Calculated properties

r²SCAN gives Tb2MgS4 [#29] a unit cell volume (56 atoms) of 1225 Å³.

SevenNet-l3i5 (machine-learned potential) gives TlHfS2F [#11] a unit cell volume (10 atoms) of 244.5 Å³.

PET-OMat-S+D3(BJ) (machine-learned potential) gives AgAlO2 [P63/mmc] a unit cell volume of 88.42 Å³, a number of atoms in the cell of 8 and a volume per atom of 11.05 Å³.

vdW-DF-cx gives TlBSe2S [#9] a conventional cell volume of 446.8 Å³ and a number of formula units Z of 4.

vdW-DF-cx gives YbTe [Fm-3m] a unit-cell volume of 236.5 Å³, a number of atoms in the cell of 8 and a volume per atom of 29.56 Å³.

r²SCAN gives ordered Cd0.125Zn0.875S0.625Se0.375 [#156] a cell volume V of 342.2 Å³ and a number of atoms in the cell of 16.

LDA predicts that Ag2AuIn [P4/mmm] has a unit cell volume (4 atoms) of 69.01 Å³.

GGA-PBEsol gives CuHg2BS4 [#82] a unit cell volume of 299.7 Å³ and a number of atoms in the cell of 16.

r2SCAN+U predicts that FeH2P3O10 [P21/c] has a unit cell volume of 747.5 Å³ and a number of atoms in the cell of 64.

PBEsol+D3 predicts that MgHF [#129] has a unit cell volume of 56.38 Å³ and a number of formula units Z of 2.

r²SCAN gives Mg3Pd4Si [#123] a conventional cell volume of 122.2 Å³ and a number of formula units Z of 1.

r2SCAN+U gives La6Cr6O17 [#5] a cell volume of 704.7 Å³, a number of formula units Z of 2 and a volume per atom of 12.15 Å³.

GGA-PBEsol gives CuGeAsTe [#160] a unit cell volume (hexagonal axes, Z = 3) of 290.3 Å³.

r²SCAN gives LaZn2PN4 [#121] a unit cell volume of 191.0 Å³, a number of atoms in the cell of 16 and a volume per atom of 11.94 Å³.

r²SCAN gives Rh4CuGa3 [Pmmm] a unit cell volume (8 atoms) of 106.2 Å³.

GGA-PBE predicts that CsCl-type ScAl has a volume of the unit cell of 38.63 Å³ and a number of formula units Z of 1.

r²SCAN predicts that LaRu2As2 [#139] has a cell volume V of 191.3 Å³ and a number of formula units Z of 2.

r2SCAN+rVV10 gives Ba2PbBi2 [#71] a volume of the conventional unit cell (Z = 2) of 385.7 Å³.

GGA-PBEsol gives ZnSiBi2 [#122] a unit cell volume (16 atoms) of 482.4 Å³.

MACE-MPA-0 (machine-learned potential) predicts that Cr4Mg [#87] has a cell volume (10 atoms) of 130.6 Å³ and a volume per atom of 13.06 Å³.

rev-vdW-DF2 predicts that GaB5N3Sb3 [#187] has a unit-cell volume (Z = 1) of 186.8 Å³.

r²SCAN gives La4InSnGe4 [#83] a unit-cell volume (Z = 1) of 264.9 Å³.

MACE-MPA-0 (machine-learned potential) gives Sn2SiN4 [Fd-3m] a unit cell volume (56 atoms) of 648.6 Å³.

r²SCAN predicts that UAsS [#139] (remark: doubtful) has a unit cell volume of 258.0 Å³ and a number of formula units Z of 4.